First-principles data

Mo2NbTa (C2/m) by SevenNet-0 (machine-learned potential) => heat of formation -0.18 eV/atom
CoY3O6 (Cmc21) by r2SCAN meta-GGA => heat of formation -3.20 eV/atom